First-principles data

Task: estimate the r2SCAN result for Sr₂Mg₂Ag₄Al₃In [Cm, no. 8].
Answer: cell volume V 554.0 Å³ and number of formula units Z 2

Q: What does PBEsol give for R-diniobium pentoxide?
A: The cell volume V (14 atoms) is 194.1 Å³ and the volume per atom is 13.86 Å³.

Task: estimate the HISS result for Pb₃ZrTi₂O₉ [P4mm, no. 99].
Answer: cell volume V 199.4 Å³ and number of atoms in the cell 15

Task: estimate the PET-MAD-S 1.6 (machine-learned potential) result for PtBiS [P2₁3, no. 198].
Answer: cell volume V 257.4 Å³, number of formula units Z 4 and volume per atom 21.45 Å³

Task: estimate the HSE06 result for Ge₂(CN₂)₃ [R-3c, no. 167].
Answer: cell volume V (hexagonal axes) 1525 Å³ and number of formula units Z 6

Q: What does rVV10 give for C₄N₅S₃ [P-1, no. 2]?
A: The cell volume V (Z = 2) is 325.2 Å³.

Task: estimate the SCAN result for Sc₂AlN₃ [P-3m1, no. 164].
Answer: cell volume V (Z = 1) 61.87 Å³

Q: What does PBE give for Mg₄CuO₅ [I4/mmm, no. 139]?
A: The cell volume V is 195.5 Å³, the number of formula units Z is 2 and the volume per atom is 9.775 Å³.